Calculated properties

Crystal	Symmetry	Theory	Result
Fe2O(PO4)	P4122, No. 91	r²SCAN+U	volume of the conventional unit cell 360.3 Å³; number of formula units Z 4
YHf2Al4	I4/mmm, No. 139	GGA-PBEsol	conventional cell volume (14 atoms) 276.7 Å³; volume per atom 19.76 Å³
α-Si3N4	-	GFN1-xTB (tight binding)	unit-cell volume (Z = 4) 320.1 Å³; volume per atom 11.43 Å³
Cd4SSeTe2	P3m1, No. 156	MACE-MPA-0 (machine-learned potential)	cell volume 260.3 Å³; number of formula units Z 1
W2TiS5Te	Cm, No. 8	PET-MAD-S 1.6+D3(BJ) (machine-learned potential)	unit cell volume (Z = 2) 356.7 Å³; volume per atom 19.81 Å³
A15 Mo3Al	Pm-3n, No. 223	GGA-PBEsol	unit cell volume (Z = 2) 119.1 Å³; volume per atom 14.89 Å³
Zr4B2SbS	P-6m2, No. 187	r²SCAN	conventional cell volume (8 atoms) 142.4 Å³; volume per atom 17.80 Å³
Mg2SnTiO6	Pmm2, No. 25	r²SCAN	unit cell volume 131.4 Å³; number of formula units Z 1
Bi2InSbS2Te4	Pm, No. 6	PBE+D3(BJ)	unit-cell volume (10 atoms) 294.3 Å³; volume per atom 29.43 Å³
Sr2AlSbO5	P-1, No. 2	r²SCAN	volume of the unit cell 581.4 Å³; number of formula units Z 4; volume per atom 16.15 Å³
RbSO2F	P21/m	PBEsol+D3	cell volume V 177.5 Å³; number of atoms in the cell 10
TlDySe2	R-3m, No. 166	r²SCAN+rVV10	conventional cell volume (hexagonal axes, 12 atoms) 340.4 Å³
Nb2O3Se	P3m1, No. 156	PBE+D3(BJ)	cell volume (Z = 1) 84.66 Å³
YZr2Ni9	R-3m, No. 166	HSE	cell volume V (hexagonal axes, Z = 3) 481.9 Å³
Hf2TiN	Cmmm, No. 65	GGA-PBEsol	conventional cell volume (Z = 2) 128.5 Å³; volume per atom 16.06 Å³
Ba2SnSb2	Immm, No. 71	MACE-MPA-0 (machine-learned potential)	unit cell volume 362.2 Å³; number of formula units Z 2